Computed values

With r2SCAN with HSE06 band edges, we obtain for Ba-site Nd in BaMg3(CO3)4 (space group R32) (remark: further charges may be stable) a number of unpaired electrons outside 4f shells in charge state +1 of 0.00, a number of unpaired electrons outside 4f shells in charge state -1 of 0.00, a number of unpaired electrons outside 4f shells in charge state -2 of 1 and a number of unpaired electrons outside 4f shells in charge state -3 of 0.00.

Calculations on Sm on Sr's site in beta-Sr2SiO4 (space group P21/c) (site 4e at 0.03 0.0 0.3) with r2SCAN with HSE06 band edges (remark: further charges may be stable) yield a number of unpaired electrons outside 4f shells in charge state +1 of 0.00 and a number of unpaired electrons outside 4f shells in charge state 0 of 1.